DFT (r2SCAN) run on Zr₃PtN (space group Cmcm) finished: DOS at E_F with SOC = 0.48 per eV per atom, E_coh (SOC) = 6.70 eV/atom
DFT (r2SCAN) run on TaNbPt₂ (space group Cmmm) finished: DOS at E_F with SOC = 0.53 per eV per atom, E_coh (SOC) = 6.74 eV/atom
DFT (r2SCAN) run on Hf₂ZrAg (space group P4/mmm) finished: DOS at E_F with SOC = 0.72 per eV per atom
DFT (r2SCAN) run on MoPd4Pt (space group P2/m) finished: DOS at E_F with SOC = 0.86 per eV per atom
DFT (r2SCAN) run on Ni₂PtP (space group Cmcm) finished: DOS at E_F with SOC = 0.39 per eV per atom, E_coh (SOC) = 4.85 eV/atom
DFT (r2SCAN) run on MnPd6Au2 (space group P-1) finished: DOS at E_F with SOC = 0.63 per eV per atom
DFT (r2SCAN) run on PuSiPO (space group Pmc21) finished: DOS at E_F with SOC = 0.60 per eV per atom
DFT (r2SCAN) run on IrPtSi (space group F4̄3m) finished: DOS at E_F with SOC = 0.29 per eV per atom, E_coh (SOC) = 6.09 eV/atom
r²SCAN+rVV10 run on Y₃RuBi (space group P2₁/m) finished: DOS at E_F with SOC = 0.57 per eV per atom
DFT (r2SCAN) run on Sr₂YSnO₆ (space group P2₁/c) finished: DOS at E_F with SOC = 0.54 per eV per atom
DFT (r2SCAN) run on Sc6C2Bi3 (space group I4/mmm) finished: DOS at E_F with SOC = 0.34 per eV per atom
DFT (r2SCAN) run on TiPtCu (space group I4mm) finished: DOS at E_F with SOC = 0.49 per eV per atom, E_coh (SOC) = 5.23 eV/atom